We ran r²SCAN+rVV10 on Br8 O1 Pa2 (space group Immm) and found that its cell volume is 816.0 Å³ and its number of formula units Z is 2.

When Sc3MgCu8 (space group P3m1) is calculated with r²SCAN, the cell volume (12 atoms) is 174.4 Å³.

When Al1 Ru2 Sc3 (space group P4/mmm) is calculated with r²SCAN+D3(BJ), the cell volume (6 atoms) is 102.6 Å³.

When W2B (space group I4/mcm) is calculated with SevenNet-l3i5 (machine-learned potential), the cell volume is 149.9 Å³ and the number of formula units Z is 4.

When Ba1 Y1 Zn1 (space group P4/mmm) is calculated with GGA-PBEsol, the cell volume is 187.3 Å³, the number of atoms in the cell is 6 and the volume per atom is 31.21 Å³.

We ran r²SCAN on Ba1 Sn2 Sr1 Zn2 (space group P6̄m2) and found that its cell volume is 180.5 Å³, its number of atoms in the cell is 6 and its volume per atom is 30.09 Å³.

When YCuS2 (space group P3m1) is calculated with HSE, the cell volume (4 atoms) is 82.32 Å³.

We ran EAM (force field) on PtAuMg6 (space group P-6m2) and found that its cell volume is 162.4 Å³ and its number of formula units Z is 1.

We ran EAM (force field) on Ta1 Ti1 W6 (space group Amm2) and found that its cell volume is 260.6 Å³, its number of formula units Z is 2 and its volume per atom is 16.29 Å³.

We ran PBE+D3(BJ) on 2H-WSe₂ and found that its cell volume (Z = 2) is 119.2 Å³ and its volume per atom is 19.87 Å³.

When Cl6 K2 Mo1 (space group I4/mmm) is calculated with r²SCAN+rVV10, the cell volume (Z = 2) is 463.3 Å³.

When Mn2 Ru1 Si1 (space group F4̄3m) is calculated with HISS, the cell volume is 218.1 Å³ and the number of atoms in the cell is 16.

When U2PtC2 (space group I4/mmm) is calculated with HISS (remark: doubtful), the cell volume is 165.4 Å³, the number of formula units Z is 2 and the volume per atom is 16.54 Å³.

When Gd1 Ge1 Mn1 (space group P4/nmm) is calculated with r²SCAN, the cell volume is 123.0 Å³ and the number of formula units Z is 2.

When Ag3 Al2 F12 Fe3 O3 (space group R32) is calculated with r²SCAN, the cell volume (hexagonal axes) is 895.6 Å³ and the number of atoms in the cell is 69.

When B2 Ni7 Sc3 (space group Cmmm) is calculated with r²SCAN, the cell volume (Z = 2) is 288.2 Å³.